Calculations on Zr2HgN in Cmcm with PBEsol yield a conventional cell volume (16 atoms) of 262.1 Å³.